r2SCAN, for the best-conducting or the mean polarisation gives LiRh₂P₂ (I4/mmm) an Epl of the lowest plasmon mode (best-conducting or average polarization) of 21.90 eV.